DFT results

CrTiF6 (P-1)
functional: r2SCAN+U
valence-band hole effective mass at an angle of 37° to c: 3.9 m0
effective hole mass along a direction 37 degrees from the crystallographic b axis: 21 m0
m* of holes at 6° from the normal to (100): 38 m0

LaEu3V4O16 (C222)
functional: r2SCAN meta-GGA
hole eff. mass (a direction): 15 m0
hole effective mass along [010]: 19 m0
hole eff. mass (c direction): 38 m0

Fr4CaMg3F12 (R-3m)
functional: r2SCAN meta-GGA
hole eff. mass (ab plane): 4.8 m0

Cu2In2SeS3 (C2)
functional: r2SCAN meta-GGA
hole effective mass at 17° from the a axis: 0.60 m0
hole effective mass along [010]: 0.98 m0
hole effective mass at 17 degrees from the direction perpendicular to the ab plane: 1.7 m0

Be2Am2SiO7 (P-421m)
functional: r2SCAN meta-GGA
hole eff. mass (ab plane): 43 m0

LiNiSnO4 (Imma)
functional: r2SCAN+U
hole eff. mass (c direction): 1.4 m0
hole effective mass along [010]: 2.9 m0
hole eff. mass (a direction): 3.0 m0

C6H2O2F4 (P21/c)
functional: r2SCAN+rVV10
hole effective mass along [010]: 4.1 m0
m* of holes at 24° from the normal to (100): 11 m0

Na2Mn2OSe2 (I4/mmm)
functional: r2SCAN meta-GGA
hole eff. mass (ab plane): 0.72 m0
hole eff. mass (c direction): 43 m0

K2LaYTe4 (P2/m)
functional: r2SCAN+rVV10
hole eff. mass (a direction): 0.46 m0
hole effective mass along [010]: 0.51 m0
effective hole mass along the ab-plane normal: 2.3 m0

Y9AlSi3S21 (R3)
functional: r2SCAN meta-GGA
hole eff. mass (ab plane): 5.6 m0
hole eff. mass (c direction): 8.3 m0

KCuGa2Cl8 (P-3)
functional: r2SCAN+rVV10
hole eff. mass (ab plane): 34 m0
hole eff. mass (c direction): 22 m0

Rb2MnBr4 (P21/m)
functional: r2SCAN+U+rVV10
hole effective mass along [010]: 1.3 m0
hole effective mass at 4° from the a axis: 18 m0
hole effective mass at 4 degrees from the direction perpendicular to the ab plane: 25 m0

NaNi3O6 (C2/m)
functional: r2SCAN+U
hole effective mass at 13° from the a axis: 7.7 m0
hole effective mass at 13 degrees from the direction perpendicular to the ab plane: 44 m0
hole effective mass along [010]: 49 m0

Al2Si2O5(OH)4 (Cc)
functional: r2SCAN+rVV10
hole eff. mass (a direction): 3.8 m0
hole effective mass along [010]: 4.2 m0

RbAgTe (Pmma)
functional: r2SCAN+rVV10
hole effective mass along [010]: 0.45 m0
hole eff. mass (c direction): 1.2 m0
hole eff. mass (a direction): 1.2 m0

CaAl2Se4 (Cccm)
functional: r2SCAN+rVV10
hole effective mass along [010]: 0.43 m0
hole eff. mass (c direction): 0.92 m0
hole eff. mass (a direction): 1.3 m0

PbInO(AsO4) (C2/c)
functional: r2SCAN meta-GGA
m*h (12° off [101]): 2.8 m0
hole effective mass along [010]: 3.1 m0
m*h (10° off [10−1]): 16 m0

Sc2CrTeO8 (Cmmm)
functional: r2SCAN meta-GGA
hole eff. mass (a direction): 4.8 m0

ordered Sr2MgW0.6Mo0.4O6 (I4/m)
functional: r2SCAN meta-GGA
hole eff. mass (ab plane): 3.2 m0
hole eff. mass (c direction): 1.8 m0

BaSmTcN4 (P21/m)
functional: r2SCAN meta-GGA
hole effective mass along [010]: 1.0 m0
m*h (7° off [101]): 7.6 m0
m*h (6° off [10−1]): 10 m0

Na2PbV2O7 (R32)
functional: r2SCAN meta-GGA
hole eff. mass (ab plane): 3.2 m0
hole eff. mass (c direction): 10 m0

SrAg2NpBr8 (P-1)
functional: r2SCAN+rVV10
valence-band hole effective mass at an angle of 5° to c: 1.8 m0
m*h (12° off [1−10]): 4.4 m0
m*h (16° off [110]): 14 m0

KGdO2 (P63/mmc)
functional: r2SCAN meta-GGA
hole eff. mass (ab plane): 2.8 m0
hole eff. mass (c direction): 33 m0

ordered Cd0.8Zn0.2S (R3m)
functional: r2SCAN meta-GGA
hole eff. mass (ab plane): 0.76 m0
hole eff. mass (c direction): 3.4 m0